crystal & space group & theory & result \\
\hline
KCu2NbS4 & Ama2 & r2SCAN & cell volume 757.4 Å³; number of atoms in the cell 32 \\
GaVSi2 & R3m & rev-vdW-DF2 & cell volume (hexagonal axes) 178.2 Å³; number of formula units Z 3; volume per atom 14.85 Å³ \\
Ca2MnO3 & R3m & r2SCAN & cell volume (hexagonal axes) 247.0 Å³; number of formula units Z 3 \\
BePbSn2Te4 & P2/m & HSE06 & cell volume (8 atoms) 238.1 Å³ \\